Computed values

* tetragonal TiTaAu (space group P4/nmm, no. 129): r2SCAN energy above hull 17 meV/atom, cohesive energy 5.66 eV/atom, states at Fermi level 0.85 per eV per atom, unenhanced Sommerfeld coefficient 6.00 mJ/(mol K²), density 13.68 g/cm³, formation energy with spin-orbit coupling -0.324 eV/atom